* Y2SeS2 (C2/m): DFT (LDA) electron effective mass 0.40 m_e
* Mg<sub>4</sub>Zn<sub>3</sub>O<sub>7</sub> (R-3m, no. 166), under 2 GPa pressure: LAK electron effective mass 0.38 m_e